At the HSE06 level, a neutral vacancy on the selenium sublattice (V_Se) (site 2 of 3) in Y6CSe5 (space group C2/m, #12) (relative to the pure elements, supercell of 36 atoms) (remark: doubtful: it includes the strain energy of another functional's geometry) shows a formation energy of 4.39 eV.
According to optB88-vdW, a neutral magnesium antisite on the strontium site (Mg_Sr) (next to 12 Ag, 3 Mg and 1 Sr) in Sr3MgAg8 (space group Cm, #8) (relative to the pure elements, supercell of 36 atoms) (remark: doubtful: it includes the strain energy of another functional's geometry) has a formation energy of 0.63 eV.
At the r²SCAN+SOC level, a neutral tungsten antisite on the magnesium site (W_Mg) in Mg2WPd9 (space group P4/mmm, #123) (relative to the pure elements, supercell of 48 atoms) (remark: doubtful: it includes the strain energy of another functional's geometry) shows a formation energy of 1.21 eV.
At the r2SCAN level, a neutral Ti-on-In antisite in Hf9TiIn2 (space group P4/mmm) (24-atom cell, from the pure elements) shows a formation energy of 1.26 eV.